| crystal | symmetry | method | result |
|---|---|---|---|
| La₃Y₅S₈ | R3̄m | r2SCAN meta-GGA | reflectivity at 450 nm 32 %; reflectivity at 550 nm 53 %; reflectivity at 633 nm 73 %; reflectivity at 650 nm 76 % |
| AcAl₃ | P6₃/mmc | r2SCAN meta-GGA | modulus of elasticity in shear 38 GPa; modulus of elasticity 95 GPa |
| C16H15NOS | P1 | r²SCAN+rVV10 | energy separation ΔE to the next valence band 0.21 eV |
| Sr2PtGa3 | Pmm2 | r2SCAN meta-GGA | average Bader volume of Sr 19.9 Å3; average Bader volume of Pt 32.4 Å3; average Bader volume of Ga 25.7 Å3 |